r2SCAN run on orthorhombic Dy2Ni2Cd3(111) slab (space group Cmmm), no spin finished: work function = 3.68 eV
PET-OMat-S (machine-learned potential) run on tetragonal VCuZn2 (space group P4/mmm) (remark: not the ground state; without LO-TO splitting) finished: highest zone-center phonon = 267 cm⁻¹
HSE06 run on orthorhombic Sr7SiN6 (space group Pbcn) finished: theoretical band gap = 2.20 eV
r2SCAN run on monoclinic SrBiO2(NO3) (space group Cm) (remark: signs depend on the cell's orientation) finished: piezoelectric strain coefficient (d11) = -1.1 pC/N, piezoelectric strain coefficient (d12) = 0.1 pC/N, piezoelectric strain coefficient (d13) = 1.5 pC/N, piezoelectric strain coefficient (d15) = -2.5 pC/N, piezoelectric strain coefficient (d24) = 1.5 pC/N, piezoelectric strain coefficient (d26) = -2.3 pC/N
r2SCAN+rVV10 with HSE06 band edges run on rhombohedral SbI3 (space group R-3), interstitial Sb, in equilibrium with the phases into which the crystal would decompose (remark: further charges may be stable) finished: formation energy with Fermi level at valence band top (charge +3) = -2.36 eV, formation energy with Fermi level at valence band top (charge +2) = -0.76 eV, formation energy with Fermi level at valence band top (charge +1) = 0.74 eV, formation energy with Fermi level at valence band top (charge 0) = 1.78 eV, formation energy with Fermi level at valence band top (charge -1) = 2.73 eV
HSE06 + spin-orbit coupling run on monoclinic NH4AsO2 (space group P2_1/c), hole transport finished: Seebeck coefficient at 600 K (doping 1e+18 per cm³) = 750 μV/K, Seebeck coefficient at 600 K (doping 1e+19 per cm³) = 552 μV/K, Seebeck coefficient at 600 K (doping 1e+20 per cm³) = 354 μV/K, Seebeck coefficient at 600 K (doping 1e+21 per cm³) = 161 μV/K
r2SCAN run on tetragonal TiV5Ga2 (space group P-4m2) finished: nearest neighbours (V–V) = 2.41 Å, nearest neighbours (Ti–V) = 2.44 Å, nearest neighbours (V–Ga) = 2.70 Å
r2SCAN+U shifted to the HSE06 gap run on Li2YUF8 (space group I-4) finished: refractive index at long wavelengths = 1.55, electronic permittivity = 2.40, refractive index at 589 nm = 1.57, birefringence at long wavelengths = 0.022, birefringence at 589 nm = 0.024, Abbe number = 38
r2SCAN+U run on Bi2CuIrO8 (space group Cmmm) finished: mean Bader basin volume (Bi) = 13.9 Å³, mean Bader basin volume (Cu) = 9.6 Å³, mean Bader basin volume (Ir) = 11.7 Å³, mean Bader basin volume (O) = 12.4 Å³
r2SCAN run on hexagonal SrIn4Sn (space group P6/mmm) finished: width of hyperbolic range = 0.00 eV, mean interband ε2 from 800 to 2500 nm = 67
r2SCAN+U run on tetragonal NdBiO3 (space group P4/nmm) (remark: 4f levels left out) finished: theoretical band gap = 0.21 eV
r2SCAN run on rhombohedral Sc3Pt4In (space group R-3m) finished: interband ε2 (3 eV) = 6.1, interband ε2 (5 eV) = 14
r2SCAN run on monoclinic Ba2CaCuGa2F14 (space group C2/c) finished: elastic constant (C46) = 0.8 GPa
r2SCAN run on tetragonal Mn3PtSb2 (space group P-4m2) finished: density = 8.47 g/cm³, energy above competing phases = 30 meV/atom, cohesive energy = 3.79 eV/atom, states at Fermi level = 0.26 per eV per atom
r2SCAN+rVV10 run on monoclinic TlBrCl4 (space group C2/c) finished: formation energy = -0.63 eV per atom
r2SCAN run on Ba2Mg2As2O (space group C2/m) (remark: without LO-TO splitting) finished: highest zone-center phonon = 569 cm⁻¹